Computed values

compound  space group  functional  remark  mean electron mass [electron masses]
NaNbTe2  P-6m2, no. 187  WC+SOC  doubtful: the gap is so narrow that the bands may be inverted  0.50
Ra3ZnNb2O9  P-3m1  r2SCAN  -  1.30